r2SCAN+rVV10 predicts that CaSO₄(010) [Cmcm] covered by NbN(100) [Fm-3m] (remark: this method failed a lab check: work of separation) has an interfacial work of separation of 0.766 J m⁻². r2SCAN+rVV10 with HSE06 band edges predicts that the Hᵢ defect in BrHORb₂ (space group P2₁/m) (optimal growth conditions for forming the defect) has a ΔHf (EF = E_VBM + Eg/2) of 0.72 eV. SevenNet-0 (machine-learned potential) gives Ge₂Mo₃SiV₃ (space group P-62m) a lowest ω_opt(Γ) (< 0 if imaginary) of 57.59 1/cm. DFT-PBEsol gives N₃Ti₂Y (space group I4/mmm) (same cell size and shape as YZr₂N₃) a mean density of states in a window of roughly ±0.2 eV centred on EF of 0.453 states/eV per atom. G0W0 from r2SCAN, before the exciton gives MgSiF₆ (magnesium hexafluorosilicate) (space group R-3) a theoretical QP gap Eg (G₀W₀, no e–h interaction) of 13.75 eV. DFT-r2SCAN predicts that CeHf₇O₁₆ (space group P-1) has a frequency of the strongest IR mode of 305 1/cm, an integrated molar absorption coefficient of the strongest IR band of 5185 km/mol, a summed IR intensity ΣI_IR of 26084 km/mol and a maximum polar LO phonon wavenumber of 780 1/cm. r2SCAN with the coupling to phonons gives Sc5CO5 (space group C2/m) a Sommerfeld constant γ from r2SCAN of 5.85 mJ/(mol K²). r2SCAN+rVV10 gives Ge₃N₄(10-10) [P31c] covered by Ta₂AlC(0001) [P6₃/mmc] a minimum atom–atom distance between film and substrate of 2.05 Å and an interfacial dipole energy of 1.21 eV. DFT-r2SCAN gives Na₂Ca(SO₄)₂ (sodium calcium sulfate) (space group C2/c) an E(VB) − E(VB−1) of 0.00 eV. rVV10 gives C16H6F4N2O2 (space group P21/c) (at 6 GPa) a lowest ω_opt(Γ) (< 0 if imaginary) of 60.02 1/cm. r2SCAN + spin-orbit coupling predicts that Fe3Ni3Rh2 (space group Pmmm) has a total spin magnetisation (μ₀M_spin) of 1.56 T. DFT-r2SCAN gives Ir₂Sb₂ScTa (space group Pmn2₁) a maximum longitudinal piezoelectric stress coefficient of 0.40 C/m2, a maximum longitudinal piezoelectric strain constant of 2.4 pC/N, a largest shear component of the piezoelectric strain tensor of 4.0 pC/N, a hydrostatic charge coefficient dh (absolute value) of 0.3 pC/N, a maximum longitudinal piezoelectric voltage coefficient g33* of 12.5 mV m/N and a largest electromechanical coupling k_t² of 0.3 %.